First-principles data

Compound  Space group  Functional  Lowest optical phonon at the zone centre (negative if imaginary) [cm⁻¹]
RbLiCdF₆  P312, trigonal  PET-MAD-S 1.6 (machine-learned potential)  71.05